Ca₃Mg₈Zn₃ (Immm)
functional: r2SCAN
hyperbolic window width: 0.00 eV
mean imaginary part of the interband dielectric function from 800 to 2500 nm: 49

Bi₅Sr (Cmmm)
functional: r²SCAN+rVV10
hyperbolic window width: 0.00 eV
mean imaginary part of the interband dielectric function from 800 to 2500 nm: 68

Bi₂LaMg (P4/mmm)
functional: r²SCAN+rVV10
hyperbolic window width: 0.00 eV
mean imaginary part of the interband dielectric function from 800 to 2500 nm: 20

Fe₃Hf₅ (P4/mmm)
functional: r2SCAN
hyperbolic window width: 0.00 eV
mean imaginary part of the interband dielectric function from 800 to 2500 nm: 33

CaLa₂Zn₈ (Immm)
functional: r2SCAN
hyperbolic window width: 0.00 eV
mean imaginary part of the interband dielectric function from 800 to 2500 nm: 49

Ca₄GaRh (C2/c)
functional: r2SCAN
hyperbolic window width: 0.00 eV
mean imaginary part of the interband dielectric function from 800 to 2500 nm: 39

Au₃NbZr₄ (P4/mmm)
functional: r2SCAN
hyperbolic window width: 0.00 eV
mean imaginary part of the interband dielectric function from 800 to 2500 nm: 52

Ca8Pd2Sb (C2/m)
functional: r2SCAN
hyperbolic window width: 0.00 eV
mean imaginary part of the interband dielectric function from 800 to 2500 nm: 30

CaAgGa (Imm2)
functional: r2SCAN
hyperbolic window width: 0.00 eV
mean imaginary part of the interband dielectric function from 800 to 2500 nm: 25

ordered Ni₃Sb₀.₅As₀.₅ (P4/mmm)
functional: r2SCAN
hyperbolic window width: 0.00 eV
mean imaginary part of the interband dielectric function from 800 to 2500 nm: 36

Al₂Sc₃Zr (P4/mmm)
functional: r2SCAN
hyperbolic window width: 0.00 eV
mean imaginary part of the interband dielectric function from 800 to 2500 nm: 32

Ca4ScTa3N8 (R-3m)
functional: r2SCAN
hyperbolic window width: 0.00 eV
mean imaginary part of the interband dielectric function from 800 to 2500 nm: 2.8

ordered PtIn₀.₅Ga₀.₅ (Pmmn)
functional: r2SCAN
hyperbolic window width: 0.00 eV
mean imaginary part of the interband dielectric function from 800 to 2500 nm: 20

BaPd4Si2 (P42/mnm)
functional: r2SCAN
hyperbolic window width: 0.00 eV
mean imaginary part of the interband dielectric function from 800 to 2500 nm: 35

NiPt₂Sc₃ (P3̄m1)
functional: r2SCAN
hyperbolic window width: 0.00 eV
mean imaginary part of the interband dielectric function from 800 to 2500 nm: 14

Ca₂PdSn (Amm2)
functional: r2SCAN
hyperbolic window width: 0.00 eV
mean imaginary part of the interband dielectric function from 800 to 2500 nm: 16

Sn₅Sr (Immm)
functional: r2SCAN
hyperbolic window width: 0.00 eV
mean imaginary part of the interband dielectric function from 800 to 2500 nm: 54

Cu₄In₇Y₃ (C2/m)
functional: r2SCAN
hyperbolic window width: 0.00 eV
mean imaginary part of the interband dielectric function from 800 to 2500 nm: 45

AgGa₃Zn₂ (Fddd)
functional: r2SCAN
hyperbolic window width: 0.00 eV
mean imaginary part of the interband dielectric function from 800 to 2500 nm: 45

RhTaTiW (P4mm)
functional: r2SCAN
hyperbolic window width: 0.00 eV
mean imaginary part of the interband dielectric function from 800 to 2500 nm: 54

Au₂Zn₅ (C2/c)
functional: r2SCAN
hyperbolic window width: 0.00 eV
mean imaginary part of the interband dielectric function from 800 to 2500 nm: 53

AlMg₂Zn (Pmmm)
functional: r2SCAN
hyperbolic window width: 0.00 eV
mean imaginary part of the interband dielectric function from 800 to 2500 nm: 47

Ca4AgZn (P4/mmm)
functional: r2SCAN
hyperbolic window width: 0.00 eV
mean imaginary part of the interband dielectric function from 800 to 2500 nm: 20

AgAu₃Ga₄Y₂ (P4̄m2)
functional: r2SCAN
hyperbolic window width: 0.00 eV
mean imaginary part of the interband dielectric function from 800 to 2500 nm: 27